Simulation summary

HSE06 + spin-orbit coupling gives the In₀.₂₅Al₀.₆₂₅Ga₀.₁₂₅Sb/In₀.₇₅Al₀.₀₆₂₅Ga₀.₁₈₇₅As₀.₃₇₅Sb₀.₆₂₅ heterojunction, coherently strained to (001)-oriented AlSb a conduction band step from the first layer to the second layer of -1.011 eV, a valence band step from the second layer to the first layer of -0.094 eV, a calculated E_g(first layer) of 1.264 eV and a calculated E_g(second layer) of 0.160 eV.

r2SCAN+rVV10 gives AgCuCdSnSe₄ in I4̄, No. 82 an Ag 4d electron count per atom (filled states) of 9.8, an Ag 4d-band center vs. E_F (occupied states) of -3.61 eV, a Cu 3d electron count per atom (filled states) of 9.8, a Cu 3d-band center vs. E_F (occupied states) of -1.73 eV, a Cd 4d electron count per atom (filled states) of 10 and a Cd 4d-band center vs. E_F (occupied states) of -8.73 eV.

HSE06 hybrid DFT predicts that Ag2CdSnTe3Se in Cm has a calculated band gap of 0.5 eV.

r2SCAN+U shifted to the HSE06 gap predicts that KTl₂UI₆ in R3, No. 146 has a direct absorption edge (α = 1 μm⁻¹) of 3.04 eV, a calculated offset of the absorption onset above the band gap of 0.06 eV, a direct absorption edge (α = 10 μm⁻¹) of 3.30 eV, an α_dir(589 nm) of 0.00 per μm and a limiting efficiency of a 0.5-micrometre-thick solar cell based on the direct absorption spectrum of 3.4 %.

r2SCAN with HSE06 band edges predicts that an Y self-interstitial in KLiYF₅ in P2₁/c, No. 14 (remark: further charges may be stable) has a transition level ε(+/2+) measured from the VBM of 6.87 eV, a transition level ε(+/2+) measured down from the CBM of 2.69 eV, a transition level ε(0/+) measured from the VBM of 8.03 eV and a transition level ε(0/+) measured down from the CBM of 1.54 eV.

r2SCAN meta-GGA gives a (101̄2) slab of Li₂PtSi₃ in P6₃/mmc, No. 194 a surface energy per unit area of 1.1 J/m2.

HSE06 hybrid DFT gives AlRhIrO₆ in P3̄1c, No. 163 a calculated band gap of 0.0 eV.

r2SCAN+rVV10 predicts that C2/c Ta2O5(100) on Fm-3m PbTe(111) has a work of separation (WoS) of 0.36 J/m2, a shortest distance across the interface of 2.84 Å and an interface dipole potential of 0.54 eV.

r2SCAN meta-GGA gives VCoNi in Cmcm, No. 63 a Néel transition temperature of 227 K, a T_ord (mean field) of 310 K, a Curie–Weiss temperature of -132 K, a magnon band width of 203 meV and a speed of the fastest magnons of 45 km s⁻¹.

r2SCAN+rVV10 with HSE06 band edges predicts that the cubic ErAuSn(110)/tetragonal AlInAs₂(112) [zincblende (110)] interface (remark: 4f levels left out) has a valence band step from the substrate to the film of 0.91 eV and a conduction band step from the substrate to the film of -0.46 eV.

r2SCAN meta-GGA gives Ag₇Zn₂Sn₂ in Cm, No. 8 a g(E_F) of 0.23 per eV per atom.

SOGGA gives Sr₂LaRu₃O₉ in P3̄m1, No. 164 a DOS near E_F (about ±0.4 eV) of 0.592 states/eV per atom, a spin polarization near the Fermi level of -17.36 % and a largest on-site spin moment of 0.959 Bohr magnetons.